Calculations on CdZnCa4As4 (Cm, #8) with PET-OMat-S (machine-learned potential) yield a volume of the conventional unit cell of 502.9 Å³ and a number of formula units Z of 2.

Calculations on GaTaAs (P4/nmm, #129) with r2SCAN yield a volume of the conventional unit cell (6 atoms) of 101.2 Å³.